DFT results

Compound; Symmetry; Method; Result
Sr6Al4As5P3; P1, no. 1; PBEsol; "volume of the unit cell 459.3 Å³; number of formula units Z 1; volume per atom 25.52 Å³"
chalcopyrite CdSiSb2; -; WC; "volume of the unit cell (Z = 4) 474.2 Å³; volume per atom 29.64 Å³"
PbZn2S2; P3m1, no. 156; PBEsol; volume of the unit cell (Z = 2) 223.2 Å³
Zr2GaN; R-3m; r²SCAN+rVV10; "volume of the unit cell (hexagonal axes, 12 atoms) 191.2 Å³; volume per atom 15.94 Å³"